DFT results

tetragonal BiCa2In8 (P4/mmm, no. 123) by r²SCAN -> bulk modulus B0 40 GPa
trigonal GePb2Se2Te (P3m1, no. 156) by r2SCAN+rVV10 -> D_calc 7.53 g/cc, energy relative to competing phases 40 meV atom⁻¹, E_coh 3.46 eV per atom
Ba5Cu2 (C2/c) by r²SCAN -> barium 5p occupation number per atom 6.0, barycentre of the filled part of the Ba 5p band referenced to the Fermi energy -14.49 eV, copper 3d occupation number per atom 9.9, barycentre of the filled part of the Cu 3d band referenced to the Fermi energy -2.73 eV
AgSn2(PO4)3 (R-3c), electrons by HSE06+SOC -> Seebeck coefficient at 600 K and a carrier concentration of 1e+18 cm⁻³ -470 μV/K, Seebeck coefficient at 600 K and a carrier concentration of 1e+19 cm⁻³ -275 μV/K, Seebeck coefficient at 600 K and a carrier concentration of 1e+20 cm⁻³ -107 μV/K
Li2HfS3 (C2/c) by r²SCAN -> effective mass mn* for electrons 4° away from [101] 0.30 m₀, effective electron mass in the b direction 0.37 m₀, effective mass mn* for electrons 2° away from [10−1] 1.5 m₀
tetragonal O5Ti4 (I4/m, no. 87), (100) biaxial strain, ε = +2% by PBEsol -> density of states within about 0.2 eV of the Fermi energy 0.462 states/eV per atom, strain energy Es 11.28 meV atom⁻¹, mean in-plane normal stress in the tension-positive convention 8.778 GPa
tetragonal B2GaNb5 (I4/mcm, no. 140) by r²SCAN -> avg. Bader charge (Nb) 0.82 e, avg. Bader charge (Ga) -1.30 e, avg. Bader charge (B) -1.39 e
SrNiCuSi (P-6m2) by r²SCAN -> Cu quadrupolar coupling magnitude 40.8 MHz, highest nuclear quadrupole resonance frequency of copper 20.4 MHz, Vzz at the Si nucleus 4.62 ×10²¹ V/m², Si-site field-gradient asymmetry parameter 0.00
rhombohedral HfP (R3m, no. 160) by r²SCAN -> bare intraband plasma frequency ħω_p 1.92 eV, minimum unscreened plasma energy over polarizations 1.45 eV, lowest plasmon energy 19.74 eV, αs (opaque sample) 47 %, light transmittance τv of a 10 nm layer 24 %, width of the hyperbolic frequency range 0.00 eV
Cu2MgSiTeSe3 (Cm) by r²SCAN -> specific heat at constant volume at 298 K 0.341 J/(g K)
wurtzite SZn by HSE06 -> calculated minimum direct band gap 3.44 eV; vs experiment: band gap = 3.91 eV (2H, 2 K, gap at Gamma)
monoclinic C5Ca4CuNi2 (C2/m, no. 12) by r²SCAN (remark: metallic, and in good metals electrons carry most of the heat) -> Pugh's ductility index (B/G) 2.39, speed of longitudinal sound waves 6.03 km s⁻¹, transverse sound velocity 3.13 km s⁻¹, mean acoustic wave velocity 3.50 km s⁻¹, characteristic Debye temperature Θ 415 K, minimum lattice thermal conductivity 1.1 W/(m K)
tetragonal Cl4FeRa (I4122, no. 98) by r2SCAN+U+rVV10 -> electron density-of-states effective mass 13 m₀, effective conduction band density of states (300 K) 1.2e+21 cm^-3, ΔE to next CB (same spin) 0.28 eV, hole effective mass mp* 21 m₀, hole density-of-states effective mass 13 m₀, NV (300 K) 1.2e+21 cm^-3
hexagonal B2Bi2O7Sr (P63/m, no. 176) by r2SCAN and r2SCAN+rVV10 -> maximum polar-mode LO frequency ωLO 1376 cm-1
ScB3S6 (P-6) by r2SCAN+rVV10 -> cell volume per atom 21.2 Å³ per atom
orthorhombic MgSr (Cmcm, no. 63) by r²SCAN -> Vzz at the Sr nucleus -0.43 ×10²¹ V/m², Sr-site field-gradient asymmetry parameter 0.46, Sr quadrupolar coupling magnitude 3.15 MHz, highest nuclear quadrupole resonance frequency of strontium 0.516 MHz, Vzz at the Mg nucleus 1.10 ×10²¹ V/m², Mg-site field-gradient asymmetry parameter 0.51